Task: estimate the r2SCAN meta-GGA result for Y$_{12}$Cu$_{5}$Sn (space group Immm, #71).
Answer: crystal density 5.34 g/cm3, energy relative to the most stable decomposition products 18 meV atom⁻¹, E$_{coh}$ per atom 4.26 eV per atom and Fermi-level density of states 0.79 per eV per atom